Within DFT (r2SCAN), Y3Ga2Si3 (space group Cmcm) is found to have a 450 nm reflectance of 47 %, a 550 nm reflectance of 51 %, a 633 nm reflectance of 51 % and a 650 nm reflectance of 51 %. The (100) surface of NbIr3 (space group Pm-3m) (terminated by a half-occupied layer of Ir, with NbIr beneath) was studied in DFT (r2SCAN), where its outward displacement of the outermost Ir atoms relative to the slab centre equals -0.27 angstrom.